formula & symmetry & theory & S_vib(50 K) [J/(mol K)] & S_vib(100 K) [J/(mol K)] & S_vib(200 K) [J/(mol K)] & S_vib(298 K) [J/(mol K)] & S_vib(600 K) [J/(mol K)] & S_vib(1000 K) [J/(mol K)] & measured \\
\hline
Zn3MnF8 & Cm & r2SCAN+U & 31 & 101 & 230 & 329 & 522 & 672 & - \\
Ti2S & Pnnm, no. 58 & r²SCAN & 1.8 & 12.3 & 41.7 & 66.0 & 114.3 & 151.8 & - \\
alpha-Mg3N2 & - & r²SCAN & 1.0 & 9.5 & 40.5 & 72.5 & 146.5 & 207.0 & standard entropy 87.9 J/(mol K) (298 K) \\
Hg3AsS4Cl & P63mc, no. 186 & r2SCAN+rVV10 & 80.1 & 161.1 & 279.9 & 360.0 & 511.2 & 624.6 & - \\
MnSO3 & R-3, no. 148 & r2SCAN+U & 6.5 & 26.5 & 67.0 & 99.5 & 171.0 & 230.5 & - \\
Ca2Cu & Pnma, no. 62 & r2SCAN+rVV10 & 14.1 & 44.1 & 88.5 & 116.7 & 168.0 & 206.1 & - \\
GaAl3N4 & P-43m, no. 215 & r²SCAN & 1.6 & 12.8 & 49.6 & 90.4 & 197.6 & 291.2 & - \\
In2AlVO6 & R3 & r2SCAN+U & 8 & 35 & 106 & 173 & 321 & 443 & - \\